{"compound": "orthorhombic Cd1 La1", "space_group": "No. 63", "method": "r2SCAN", "unit cell volume [Å³]": 241.9, "number of atoms in the cell": 8}
{"compound": "Li2MgGeS4", "space_group": "I-4", "method": "PBEsol", "unit cell volume [Å³]": 333.4, "number of formula units Z": 2}
{"compound": "α-Mg₂V₂O₇", "space_group": "No. 14", "method": "r2SCAN", "volume of the conventional unit cell (Z = 4) [Å³]": 514.8}
{"compound": "cubic Fe", "space_group": "No. 225", "method": "PBEsol", "conventional cell volume [Å³]": 39.60, "number of atoms in the cell": 4}
{"compound": "zinc-blende AlAs", "method": "PET-OMAD-S (machine-learned potential)", "cell volume V [Å³]": 183.2, "number of formula units Z": 4}
{"compound": "CrRu4", "space_group": "I4/m", "method": "PBEsol", "unit cell volume (Z = 2) [Å³]": 130.3}
{"compound": "orthorhombic Lu1 Mn1 Se3 Tl1", "space_group": "No. 63", "method": "r2SCAN+rVV10", "unit cell volume (24 atoms) [Å³]": 624.0}
{"compound": "hexagonal Hf2 Hg1 N3 Sc2", "space_group": "No. 194", "method": "LDA", "unit-cell volume [Å³]": 213.0, "number of formula units Z": 2, "volume per atom [Å³]": 13.31}
{"compound": "monoclinic Ag2 Au5 Zn5", "space_group": "No. 12", "method": "r2SCAN", "cell volume (24 atoms) [Å³]": 386.6}
{"compound": "Al3B5As8", "space_group": "P3m1", "method": "PBE+D3(BJ)", "cell volume V (Z = 1) [Å³]": 262.6, "volume per atom [Å³]": 16.41}
{"compound": "tetragonal Ba3 S6 Y2", "space_group": "No. 139", "method": "PET-MAD-S 1.6+D3(BJ) (machine-learned potential)", "unit-cell volume (22 atoms) [Å³]": 662.9, "volume per atom [Å³]": 30.13}
{"compound": "hexagonal Cd1 O1", "space_group": "No. 186", "method": "PBEsol", "cell volume V [Å³]": 130.6, "number of atoms in the cell": 8, "volume per atom [Å³]": 16.32}
{"compound": "perovskite CaMoO₃", "method": "r2SCAN+U", "cell volume [Å³]": 239.8, "number of atoms in the cell": 20}
{"compound": "monoclinic Ca2 Se2 Sr1 Te1", "space_group": "No. 8", "method": "PET-OMat-S (machine-learned potential)", "unit cell volume (24 atoms) [Å³]": 724.9}
{"compound": "trigonal Cu1 Pt2 Si2 Sr1", "space_group": "No. 164", "method": "r2SCAN", "volume of the unit cell (Z = 1) [Å³]": 109.0, "volume per atom [Å³]": 18.17}
{"compound": "hexagonal Co2 Cu3 Hf3", "space_group": "No. 189", "method": "SevenNet-0 (machine-learned potential)", "remark": "doubtful: it relaxed to a cell whose proportions differ from the given one's by over 8%", "volume of the conventional unit cell [Å³]": 123.8, "number of atoms in the cell": 8}